Simulation summary

crystal & space group & method & result \\
\hline
LuCrO₄ & I4₁22 & r2SCAN+U and HSE06 & C11 245 GPa; C12 76.7 GPa; C13 98.2 GPa; C33 327 GPa; C44 54.7 GPa; C66 22.3 GPa \\
DyNiSn & Pnma & r2SCAN & C44 51.1 GPa; C55 52.6 GPa; C66 52.6 GPa \\
BaMg₂Al₂ & I4/mmm & r2SCAN & C11 78.9 GPa; C12 12.3 GPa; C13 26.4 GPa; C33 65.7 GPa; C44 33.6 GPa; C66 26.9 GPa \\
V₂Ni₃Pd₂ & C2/m & r2SCAN & C44 124 GPa; C55 78.5 GPa; C66 127 GPa; C15 -28.3 GPa; C25 0.9 GPa; C35 23.0 GPa \\
FeCoIrGa & F4̄3m & r2SCAN & C11 279 GPa; C12 192 GPa; C44 131 GPa \\
V₂Au & C2/m & r2SCAN & C11 242 GPa; C12 116 GPa; C13 112 GPa; C22 189 GPa; C23 145 GPa; C33 215 GPa \\
BiNiB₃O₇ & Aem2 & r2SCAN+U and HSE06 & C11 319 GPa; C12 74.5 GPa; C13 61.4 GPa; C22 382 GPa; C23 95.8 GPa; C33 301 GPa \\
Ag2HgSiTe2Se2 & C2 & r2SCAN+rVV10 and r2SCAN & C44 12.4 GPa; C55 11.2 GPa; C66 17.4 GPa; C15 -5.7 GPa; C25 0.5 GPa; C35 5.9 GPa \\
Ba₄RhGa₃ & Pmm2 & r2SCAN & C11 52.5 GPa; C12 15.1 GPa; C13 15.5 GPa; C22 46.9 GPa; C23 24.3 GPa; C33 23.4 GPa \\
Pb₂MgUO₆ & P2₁/c & r2SCAN & C44 64.0 GPa; C55 50.4 GPa; C66 43.5 GPa; C15 -11.3 GPa; C25 -5.5 GPa; C35 -21.4 GPa \\
Ca₃Y₅ & P4/mmm & r2SCAN & C11 66.6 GPa; C12 -4.4 GPa; C13 21.6 GPa; C33 46.0 GPa; C44 25.6 GPa; C66 12.9 GPa \\
Ca₂SiS₄ & P2₁ & r2SCAN & C44 21.0 GPa; C55 27.5 GPa; C66 22.0 GPa; C15 -8.4 GPa; C25 1.6 GPa; C35 -0.6 GPa \\